We ran PBEsol on CuSn4 (space group Ccce) and found that its volume of the conventional unit cell (20 atoms) is 466.9 Å³ and its volume per atom is 23.34 Å³.

When Na4Ni5O10 (space group C2/m) is calculated with r2SCAN+U, the conventional cell volume is 384.6 Å³ and the number of formula units Z is 2.

When beta-HgS is calculated with LDA, the cell volume V is 193.8 Å³, the number of formula units Z is 4 and the volume per atom is 24.23 Å³.

When Ga5AlP6 (space group P3m1) is calculated with PBEsol, the unit cell volume is 242.0 Å³ and the number of atoms in the cell is 12.

When Ca2AuGa3 (space group Cm) is calculated with r2SCAN, the unit cell volume is 253.4 Å³ and the number of formula units Z is 2.

We ran LDA on KAgBrI (space group R3m) and found that its volume of the conventional unit cell (hexagonal axes) is 351.3 Å³ and its number of atoms in the cell is 12.

When YbHgF4 (space group P4/mmm) is calculated with r2SCAN, the unit-cell volume is 87.84 Å³ and the number of atoms in the cell is 6.

When BaCeZn2Si2 (space group P-3m1) is calculated with r2SCAN, the unit cell volume (6 atoms) is 144.5 Å³ and the volume per atom is 24.09 Å³.

When WRu6Ti5 (space group Cmmm) is calculated with PET-OMat-S (machine-learned potential), the unit-cell volume (Z = 2) is 352.7 Å³.

We ran PBE on Na4PNBr2 (space group P3m1) and found that its cell volume V is 188.1 Å³ and its number of atoms in the cell is 8.

We ran PBE on alpha-MnMoO4 and found that its conventional cell volume is 697.4 Å³, its number of atoms in the cell is 48 and its volume per atom is 14.53 Å³.

When Mg3Zn4Se7 (space group R3) is calculated with r2SCAN, the unit cell volume (hexagonal axes) is 1017 Å³ and the number of formula units Z is 3.